Zn14As2S17 (Cm) by G0W0@r2SCAN, before the exciton -> calculated band gap by G0W0, before the exciton 2.65 eV
K2CaSnO4 (C2/m) by G0W0@r2SCAN, before the exciton -> calculated band gap by G0W0, before the exciton 4.69 eV
NaCl-type BaO by G0W0@r2SCAN, before the exciton -> calculated band gap by G0W0, before the exciton 3.84 eV
Cs2HBr (R-3m) by G0W0@r2SCAN, before the exciton -> calculated band gap by G0W0, before the exciton 5.51 eV
Li2B5N5(BH4)2 (P1) by G0W0@r2SCAN, before the exciton -> calculated band gap by G0W0, before the exciton 7.03 eV
ZnC4O4 (C2/m) by G0W0@r2SCAN, before the exciton -> calculated band gap by G0W0, before the exciton 3.73 eV
Rb4OBr2 (I4/mmm) by G0W0@r2SCAN, before the exciton -> calculated band gap by G0W0, before the exciton 2.47 eV
LiGaB2O5 (Pna21) by G0W0@r2SCAN, before the exciton -> calculated band gap by G0W0, before the exciton 8.27 eV